First-principles data

interfacial O impurity on an carbon lattice site, TiC(111) on 4H-SiC(000-1) (0.76·10¹⁴ at./cm²) was studied in DFT (r2SCAN) (remark: an idealized interface; this method failed its lab check on Si and Ge), where its segregation energy (from the interior of 4H-SiC) equals -3.77 eV, its segregation energy (from the interior of TiC) equals 1.38 eV and its shift of the electron barrier (doped less clean) equals 0.00 eV.
Within hybrid DFT (HSE06), interfacial Al impurity on an silicon lattice site, TiN(111) on 4H-SiC(0001) (3.05·10¹⁴ at./cm²) (remark: the reference site may not be converged; an idealized interface; the same calculation in r2SCAN failed its lab check on Si and Ge) is found to have a segregation energy (from the interior of 4H-SiC) of -0.82 eV.
Within hybrid DFT (HSE06), Pt/β-Ga2O3 junction, Pt(110) on β-Ga2O3(100), with Sn_Ga at the interface (1.89·10¹⁴ at./cm²) (remark: the reference site may not be converged; a lone dopant may differ; an idealized interface; the same calculation in r2SCAN failed its lab check on Si and Ge) is found to have a segregation energy (from the interior of β-Ga2O3) of -1.81 eV.
Pd/GaAs junction, Pd(001) on GaAs(001), with Zn_Ga at the interface (1.56·10¹⁴ at./cm²) was studied in DFT (r2SCAN) (remark: the reference site may not be converged; an idealized interface; this method failed its lab check on Si and Ge), where its segregation energy (from the interior of GaAs) equals -0.45 eV.
Within DFT (r2SCAN), P_Ge or P_Si at the Si0.5Ge0.5/Si(001) interface (1.69·10¹⁴ at./cm²) (remark: the alloy is an ordered stand-in) is found to have a segregation energy (from the interior of Si) of 0.00 eV, a segregation energy (from the interior of Si0.5Ge0.5) of -0.13 eV and a partition energy (inside Si0.5Ge0.5 less inside Si) of 0.13 eV.
As in place of Si at the interface of C54-TiSi2(311) on Si(111) (1.3×10¹⁴ per cm²) was studied in DFT (r2SCAN) (remark: the contact is strongly strained; an idealized interface; this method failed its lab check), where its segregation energy (from the interior of Si) equals -0.80 eV, its segregation energy (from the interior of C54-TiSi2) equals -0.19 eV and its partition energy (inside C54-TiSi2 less inside Si) equals -0.60 eV.
Within DFT (r2SCAN), an interstitial hydrogen atom at the interface of AlN grown on (0001)-oriented GaN (2.85·10¹⁴ at./cm²) is found to have a segregation energy (from the interior of GaN) of -0.01 eV, a segregation energy (from the interior of AlN) of 0.00 eV, a partition energy (inside AlN less inside GaN) of -0.01 eV and a shift of the band offsets (AlN less GaN) of -0.15 eV.